At the GGA-PBEsol level, InGaSb2 (indium gallium antimonide) in P3m1 shows a conventional cell volume (4 atoms) of 126.3 Å³.
According to PET-OMAD-S (machine-learned potential), In2GaAs3 (indium gallium arsenide) in P3m1 has a conventional cell volume of 158.6 Å³ and a number of atoms in the cell of 6.